Calculated properties

Compound & Symmetry & Case & Method & Remark & Result \\
\hline
ZrTiCuAu & P4mm, no. 99 & - & r²SCAN & - & nearest neighbours (Cu–Au) 2.74 Å; nearest neighbours (Ti–Au) 2.74 Å; nearest neighbours (Zr–Cu) 2.80 Å \\
AlGaAs$_{2}$(112) [zincblende (110)] on trigonal Si$_{3}$N$_{4}$(10$\bar{1}$0) & - & - & r2SCAN+rVV10 & - & work of separation 1.72 J/m²; shortest distance across 1.91 Å; interface dipole 1.59 eV \\
Zr2BAs & Cmcm & - & MS1 & - & formation energy -0.8 eV/atom \\
Bi4Te3S3 & R3m & electrons & r2SCAN+SOC & The undoped crystal's own electrons and holes change the coefficient by 10 μV/K or more up to 10¹⁹ per cm³ at 300 K, up to 10²⁰ at 600 K and up to 10²⁰ at 900 K, and the second set's often at heavier doping and lower temperature too. Those values, of which some even have their sign reversed, hang on the gap, and on giving electrons and holes the same relaxation time. r2SCAN usually makes a gap too narrow. HSE06 gives these bands a gap of 0.03 eV & Seebeck coefficient at 900 K (doping 1e+20 per cm³) -87 μV/K \\
hexagonal MoTe$_{2}$(0001) on MgSiAs$_{2}$(100) & - & - & r2SCAN+rVV10 & - & work of separation 0.38 J/m²; shortest distance across 3.10 Å; interface dipole -0.19 eV \\
DyFe6Sn6 & Cmcm, orthorhombic & - & r²SCAN & - & electrons per atom (filled shells, Sn 5p) 2.9; band centre from the Fermi level (filled shells, Sn 5p) -3.84 eV \\
Mn2TiO6 & P-31m & at 300 K & r2SCAN+U & - & lattice thermal conductivity 16 W/(m K); isotopically pure lattice thermal conductivity 16 W/(m K); lattice thermal conductivity in 100 nm grains 10 W/(m K); lattice thermal diffusivity 5.1 mm²/s; isochoric heat capacity 3.09 MJ/(m³ K); heat capacity weighted anharmonic linewidth percent of frequency 1.2 \\
Cu$_{2}$ZnSiTe$_{2}$Se$_{2}$ & P1, no. 1 & - & PET-OMAD-S (machine-learned potential) & - & bulk modulus 62 GPa \\
MnNi$_{3}$Ga$_{2}$ & P$\bar{3}$m1, no. 164 & (0001) biaxial strain, ε = -1.5% & HSE06 & - & net magnetic moment 1.0 μB/atom \\
ScZrS$_{3}$ & P$\bar{6}$c2, no. 188 & - & r²SCAN & - & states at the Fermi level per eV per atom of its element (Sc 3d) 0.43; states at the Fermi level per eV per atom of its element (Zr 4d) 0.43; states at the Fermi level per eV per atom of its element (S 3p) 0.068 \\
KIrO$_{2}$ & R$\bar{3}$m, no. 166 & - & r²SCAN & - & volume 13 Å³/atom \\
Rb3NiPu2O9 & P-3m1 & - & r2SCAN+U & - & nearest neighbours (Pu–O) 1.98 Å; nearest neighbours (Ni–O) 2.15 Å; nearest neighbours (Rb–O) 2.92 Å \\
C10H8Cl2N2S2Si & P-1 & - & r2SCAN+rVV10 & - & energy above hull 245 meV/atom; cohesive energy 4.94 eV/atom; density 1.72 g/cm³ \\
Zr$_{4}$ZnC$_{2}$Sb & P$\bar{6}$m2, no. 187 & - & r²SCAN & - & theoretical band gap with spin-orbit coupling 0.00 eV \\
TlHfF$_{7}$ & P2$_{1}$, no. 4 & - & r²SCAN & - & net magnetic moment 0.0 μB/atom \\
hafnium trisulfide (HfS$_{3}$) & Cmcm, no. 63 & (170) surface plane, S termination above S, Hf, S, S, S, S, Hf, S and Hf, from the bulk band edges & r2SCAN+rVV10 & - & surface electron affinity 4.7 eV \\
HfGeSe$_{4}$ & I4$_{1}$/a, no. 88 & uniaxial [100] strain of +1.2% & r²SCAN & - & volume 23 Å³/atom \\
hcp Ar & P63/mmc & - & r2SCAN+rVV10 & - & formation energy -0.1 eV/atom \\
MgZr2Sn & I4/mmm & neutral Mg-on-Zr antisite, 36-atom cell & r2SCAN+SOC & - & density of states within about 0.4 eV of the Fermi level 0.628 states/eV per atom \\
La$_{4}$CuP$_{4}$O & Cm, no. 8 & - & r2SCAN+rVV10 & - & formation energy -1.9 eV/atom \\
Ca$_{2}$GaGe$_{2}$ & P4/mbm, no. 127 & - & r²SCAN & - & unscreened plasma energy of free electrons 3.87 eV; least unscreened plasma energy over polarisations 3.12 eV; lowest plasmon 13.16 eV; plasmonic quality −ε1/ε2 at 633 nm 0.12; sunlight absorbed by an opaque piece 45 %; daylight through a 10 nm film 25 % \\
magnesium tungstate (MgWO$_{4}$) & I4$_{1}$/amd, no. 141 & - & r²SCAN & - & distance to the next valence band 0.01 eV \\
TiCoP & P2$_{1}$/m, no. 11 & - & HSE06 & - & theoretical band gap 0.0 eV \\
Pr$_{2}$Co$_{15}$Al$_{2}$ & R$\bar{3}$m, no. 166 & - & r²SCAN & - & field gradient Vzz (Al) 0.62 ×10²¹ V/m²; field gradient's asymmetry (Al) 0.00; quadrupole coupling size (Al) 2.21 MHz; highest NQR line (Al) 0.663 MHz \\
CaI$_{2}$(0001) on Ca$_{2}$AsI(0001) & - & - & r2SCAN+rVV10 & - & work of separation 0.116 J/m²; shortest distance across 4.06 Å; interface dipole 0.00193 eV \\
CsK3Ag2P2 & Pm & - & r2SCAN+rVV10 & - & hole mass (along b) 4.5 m_e; hole mass (at 15° from the normal to the bc plane) 5.2 m_e; hole mass (at 15° from c) 8.4 m_e \\
Na5CoO2(CO3) & P2 & - & r2SCAN+U & - & nearest neighbours (C–O) 1.28 Å; nearest neighbours (Co–O) 1.78 Å; nearest neighbours (Na–O) 2.26 Å \\
K9Y3Si12O32F2 & P-1 & - & r²SCAN & - & distance to the next valence band 0.00 eV \\
AcI$_{2}$F & R3m, no. 160 & - & r2SCAN+rVV10 & - & electron density of states mass 1.1 m_e; effective density of conduction states at 300 K 2.9e+19 per cm³; distance to the next conduction band 1.48 eV; hole mass 1.7 m_e; hole density of states mass 3.5 m_e; effective density of valence states at 300 K 1.7e+20 per cm³ \\
Ni$_{2}$PdAl$_{2}$ & P4/mbm, no. 127 & - & r²SCAN & - & field gradient Vzz (Ni) 2.59 ×10²¹ V/m²; field gradient's asymmetry (Ni) 0.66; quadrupole coupling size (Ni) 10.2 MHz; highest NQR line (Ni) 5.43 MHz; field gradient Vzz (Al) -2.07 ×10²¹ V/m²; field gradient's asymmetry (Al) 0.98 \\
RaNi$_{2}$S$_{4}$ & P2$_{1}$/m, no. 11 & - & r²SCAN & - & electron mass (at 2° from a) 0.98 m_e; electron mass (along b) 1.5 m_e; electron mass (at 2° from the normal to the ab plane) 2.4 m_e \\
LuAgTe2 & P-421m & - & SevenNet-0 (machine-learned potential) & - & volume 29 Å³/atom \\